Simulation summary

Within PET-OMAD-S (machine-learned potential), BaNaSi4 in P2/m is found to have a volume of the unit cell of 139.8 Å³ and a number of atoms in the cell of 6. tetragonal Ba₂ZrMnO₆ in P4/mmm was studied in GGA-PBE (remark: not the ground state), where its volume of the unit cell (Z = 1) equals 135.6 Å³. Within r2SCAN+rVV10, triclinic LiGdHg₁₄Be₄Se₂₀ in P1 is found to have a volume of the unit cell (Z = 1) of 1037 Å³. rhombohedral Bi₂LaInO₆ in R3 was studied in r²SCAN, where its volume of the unit cell (hexagonal axes, 30 atoms) equals 477.5 Å³ and its volume per atom equals 15.92 Å³.